Simulation summary

PdTe₂ contact on BAs(110)
functional: r²SCAN with HSE06 band edges
remark: this method failed its lab check
φ_Bn: 1.41 eV
φ_Bp: 0.35 eV

Ba2BiVN4 (P4mm)
functional: DFT (PBEsol)
volume: 17.7 Å³/atom

Gd4Si2O7S3 (I41/amd)
functional: r²SCAN shifted to the HSE06 gap
long-wavelength index of refraction: 2.17
electronic dielectric constant: 4.69
refractive index at 589 nm: 2.24
birefringence Δn at long wavelengths: 0.000
optical birefringence at 589 nm: 0.001
Abbe number V_d: 23

CaMgGe2O6 (C2/c), (001) surface, ending in O over O, O and Ge, from the bulk band edges
functional: r2SCAN meta-GGA
surface electron affinity (EA): 2.42 eV

trigonal Ti₃ZrSb₂P₂ (P3m1)
functional: PBEsol with spin–orbit coupling
electrical resistivity at 300 K: 36.0 μΩ·cm

ErPdGa2 (Cmcm)
functional: r2SCAN meta-GGA
interband contribution to ε_2 at 3 eV: 11
interband contribution to ε_2 at 5 eV: 10

amorphous TiO2, electrons trapped by the film itself, mean over sites
functional: r2SCAN meta-GGA
remark: the same calculation in HSE06 failed its lab check; a learned potential made the glass
(0/-1) defect level above the top of the valence band: 2.89 eV
(-1/-2) defect level above the top of the valence band: 3.13 eV
(0/-2) defect level above the top of the valence band: 3.00 eV

monoclinic SnZnCu₂S₃Se (Cc)
functional: r2SCAN meta-GGA
ρ: 4.862 g/cm^3
mean nearest-neighbour (NN) spacing: 2.318 Å
lattice constant a: 10.93 Å
cell length b: 7.810 Å
c-axis length: 7.784 Å
conventional unit cell angle β: 90.09 °